[LDA] Ti4N5 (I4/m), +5.4% shear strain between [110] and [001]: mean density of states in a window of roughly ±0.2 eV centred on EF = 0.239 states/eV per atom
[r2SCAN+rVV10 with HSE06 band edges] Mg2CdZnSe4 (#121): p-type doping limit above the VBM = 0.09 eV, EC − EF at the n-type dopability limit = -0.29 eV
[r²SCAN] Ag2BiO3 (#34): mh* along b = 1.0 m₀, c-axis hole mass mh,c = 1.2 m₀, a-axis hole effective mass = 2.2 m₀
[r2SCAN+rVV10] Cs2Ca3Cl8 (C2/m): EFG Vzz (Cs) = -7.13 ×10²¹ V/m², asymmetry parameter η of the Cs EFG tensor = 0.30, magnitude of the Cs quadrupole coupling constant = 0.591 MHz, highest nuclear quadrupole resonance frequency of cesium = 0.126 MHz
[r2SCAN+rVV10] TiSnWO7 (#14): theoretical electronic band gap = 2.9 eV
[HSE06] Al2AsP (#115), H interstitial defect: (+/−) defect level above the top of the valence band = 1.20 eV, (+/−) defect level below the bottom of the conduction band = 0.72 eV
[PBEsol] L10 CoPt (#123), +2.4% uniaxial strain along [110], other dimensions held: lowest q = 0 optical phonon frequency ν_opt (minus sign if imaginary) = 144.9 cm-1
[r²SCAN] Ca6ZrO8(311) surface (#225): surface formation energy = 1.4 J/m^2
[r²SCAN] Li3TiV2O6 (#2): mean V spin moment together with the spin it induces in its surroundings = 2.14 μB
[r²SCAN] BaRh2Si2 (#14): elastic shear modulus = 44.0 GPa, Young modulus = 117 GPa, Poisson ratio (ν) = 0.32, mass density = 6.49 g/cm^3, B = 110 GPa, universal anisotropy factor AU = 0.64
[r2SCAN, with independent particles] Fe2Co3Al (Cmmm): film k at 248 nm = 2.07, film RI at 248 nm = 1.41
[r²SCAN] InGaMoO6 (#102): r2SCAN band gap without spin-orbit coupling = 1.43 eV
[r²SCAN] TaMnPt2 (P4/mmm): reflectivity for light of wavelength 450 nm = 57 %, reflectivity for light of wavelength 550 nm = 56 %, reflectivity for light of wavelength 633 nm = 59 %, reflectivity for light of wavelength 650 nm = 59 %
[r²SCAN] TaMoN (#129): ωp = 5.5 eV, ⟨v_F²⟩^(1/2) = 0.79 ×10⁶ m/s, Allen–Dynes logarithmically averaged phonon energy = 22 meV, α²F(ω)/ω-weighted RMS phonon energy = 31 meV, λ⟨(ħω)²⟩ = 380 meV², phonon energy at which the cumulative electron-phonon coupling λ(ω) reaches half its total = 20 meV
[isotropic Eliashberg theory in r2SCAN] C49 TiSi2 (#63): superconducting critical temperature Tc (isotropic Migdal–Eliashberg, r2SCAN, with any spin–orbit coupling correction) = 0.0 K
[PBEsol] Ba3SrPt3 (#148): volume per atom = 32 A^3/atom